AMSET without the carriers' screening of phonons (r2SCAN's bands fitted to HSE06's, with spin-orbit coupling) predicts that LiTaSe2 [R-3m] (temperature: 300, bands: hse06, carriers: holes, doping: 19) has an AMSET hole drift mobility at T = 300 K of 137 cm² V⁻¹ s⁻¹, a μh (AMSET, 300 K, second-best axis) of 145 cm² V⁻¹ s⁻¹, a Fröhlich scattering fraction for holes in the impurity-free crystal at 300 K of 94 %, a polar optical phonon scattering rate of holes in the pure crystal at 300 K of 19.3 per ps, a μp from AMSET at 300 K and 10¹⁹ holes/cm³ of 70 cm² V⁻¹ s⁻¹ and an AMSET electrical conductivity at 300 K for a hole concentration of 10¹⁹ cm⁻³ of 113 S/cm.